Calculated properties

crystal; symmetry; system; functional; remark; result
Al4Se3SCl4; P1; -; HSE06+D3; -; "density ρ 2.648 g cm⁻³; ⟨dNN⟩ 2.190 angstrom; unit-cell edge length a 7.389 angstrom; length of lattice vector b 7.613 angstrom; c-axis length 7.501 angstrom; average distance from S to its 3 nearest neighbors 2.304 angstrom"
Ca5Sn2As6; #55; -; r2SCAN+rVV10; -; "average Bader charge of Ca 1.43 e; average Bader charge of Sn 0.61 e; average Bader charge of As -1.40 e"
Pb2Te7O16; #5; (001) surface plane; r2SCAN; -; specific surface energy 0.20 J m⁻²
Fe7Ni2; #164; (0001) surface plane, t_film = 21.9 Å; r2SCAN-L; -; "average DOS within approximately ±0.2 eV of the Fermi level 0.952 states/eV per atom; spin polarisation near the Fermi level -67.46 %; max. atomic spin moment ms 2.851 μ_B"
Pd2Au3Al2; #12; -; r2SCAN; -; total DOS at the Fermi energy calculated with SOC 0.26 per eV per atom
rock-salt SnTe; Fm-3m; -; G0W0@HSE06 with spin-orbit coupling; -; "signed inversion gap at the G0W0 level (negative when bands are inverted) 0.01 eV; energy margin of the topological classification (G0W0) 0.01 eV; lasting inversion energy from one-shot GW 0.01 eV"
Sc3Bi2Te; #164; -; r2SCAN; -; average DOS within approximately ±0.4 eV of the Fermi level 0.467 states/eV per atom
Hf2MnPd; #123; -; r2SCAN; -; "average QTAIM atomic volume of Hf 14.3 Å³; average QTAIM atomic volume of Mn 17.2 Å³; average QTAIM atomic volume of Pd 21.2 Å³"
Sc4MgMn; #216; -; PBEsol; -; "modulus of elasticity in shear 19 GPa; Young's modulus E 51 GPa"
TaMnRuSn; #216; -; r2SCAN; -; "average phonon frequency 185 1/cm; Debye temperature θD from the average phonon frequency 356 K; largest frequency gap in the phonon band structure 0 1/cm; zero-point energy 34.5 meV atom⁻¹; specific heat cv at 298 K 0.204 kJ/(kg K)"
ordered Si0.5Ge0.5; #91; -; WC; -; volume per atom 21.4 Å^3/atom
Y3RhAu2In3; #189; -; r2SCAN; -; "L* value 77; CIELAB a* (+ red, − green) -1; color parameter b* 6; C* 6"
Zn3Ga2Se6; #146; -; r2SCAN; -; "ν of the strongest IR band 236 1/cm; integrated IR intensity (strongest peak) 523 km/mol; total infrared absorption intensity 1982 km/mol; highest infrared-active longitudinal optical mode frequency 271 1/cm"
ordered AgAlTe1.5Se0.5; #5; Te vacancy (V_Te), Wyckoff 2a (0, 0.71, 0), at the chemical potential limit that most favors the defect; r2SCAN+rVV10 with HSE06 band edges; -; "ΔEf(q = +2) with the Fermi energy at the VBM 1.55 eV; ΔEf(q = +1) with the Fermi energy at the VBM 2.54 eV; ΔEf(q = 0) with the Fermi energy at the VBM 2.28 eV; ΔEf(q = -1) with the Fermi energy at the VBM 3.60 eV; ΔEf(q = -2) with the Fermi energy at the VBM 5.21 eV"
YSe2 (yttrium diselenide); #14; p-type carriers; r2SCAN + spin-orbit coupling; The undoped crystal's own electrons and holes change the coefficient by 10 μV/K or more up to 10¹⁹ per cm³ at 600 K and up to 10¹⁹ at 900 K, and the second set's often at heavier doping and lower temperature too. Those values hang on the gap, and on giving electrons and holes the same relaxation time. r2SCAN usually makes a gap too narrow. HSE06 gives these bands a gap of 0.54 eV; "maximum power factor divided by relaxation time at 300 K 37 ×10¹⁰ W/(m K² s); maximum power factor divided by relaxation time at 600 K 68 ×10¹⁰ W/(m K² s); maximum power factor divided by relaxation time at 900 K 93 ×10¹⁰ W/(m K² s)"
Mg2IrIn; P63/mmc; -; r2SCAN; -; "L* value 79; CIELAB a* (+ red, − green) -4; color parameter b* 4; C* 6"
BaAuBi; #194; -; r2SCAN+rVV10; -; B0 47 GPa
zincblende zinc(II) selenide; -; diffusion of interstitial Ru, 2+ charge state; RPA+ on r2SCAN's orbitals; "The program warned of excitonic_instability at the lowest form or on the highest hop, so an electronic state may not be the lowest; At the highest saddle the closed shell isn't the lowest electronic state; If the spin changes on the way, to 2 unpaired electrons, the barrier in r2SCAN in the smaller cell could be as low as 1.50 eV; If the spin changes on the way, to 4 unpaired electrons, the barrier in r2SCAN could be as low as 1.34 eV; r2SCAN's gap at that k-point is only 0.46 eV in one structure, and the RPA is unsure at small gaps; this method missed its lab check"; barrier to long-range migration in 3D 2.45 eV
NiRhZn3; #63; -; r2SCAN; -; volume per atom 12.8 Å^3/atom
BiScO3 (bismuth scandate); #62; Bi vacancy (V_Bi), 4c site (0.11, 0.25, 0.19), most favorable growth conditions for this defect; r2SCAN with HSE06 band edges; The perfect crystal gains by a distortion that a defect or a carrier set off in another calculation, so it is probably unstable at 0 K, and these numbers are for the undistorted form; "ΔEf(q = +1) with the Fermi energy at the VBM 4.18 eV; ΔEf(q = 0) with the Fermi energy at the VBM 4.75 eV; ΔEf(q = -2) with the Fermi energy at the VBM 5.92 eV; ΔEf(q = -3) with the Fermi energy at the VBM 6.92 eV"
Rb3Ca4F12; #204; -; r2SCAN; -; volume per atom 18.7 Å^3/atom
Mg7Cu; P-6m2; -; r2SCAN; -; "modulus of elasticity in shear 26.9 GPa; Young's modulus E 67.3 GPa; Poisson's ratio ν 0.25; density ρ 2.37 g cm⁻³; modulus of hydrostatic compression 45.5 GPa; Ranganathan–Ostoja-Starzewski anisotropy index 0.02"
ordered CuIn0.5Ga0.5Se2; #82; -; r2SCAN + spin-orbit coupling; The undoped crystal's own electrons and holes change the coefficient by 10 μV/K or more up to 10¹⁹ per cm³ at 600 K and up to 10²⁰ at 900 K, and the second set's often at heavier doping and lower temperature too. Those values, of which some even have their sign reversed, hang on the gap, and on giving electrons and holes the same relaxation time. r2SCAN usually makes a gap too narrow. HSE06 gives these bands a gap of 1.03 eV; "intrinsic Seebeck coefficient at 300 K -382 μV K⁻¹; intrinsic Seebeck coefficient at 600 K -182 μV K⁻¹; intrinsic Seebeck coefficient at 900 K -123 μV K⁻¹"
LaY3Se6; #11; absolute temperature 600 K; r2SCAN+rVV10; -; "frequency below which phonons contribute 50% of κL 45 1/cm; frequency below which phonons contribute 90% of κL 113 1/cm"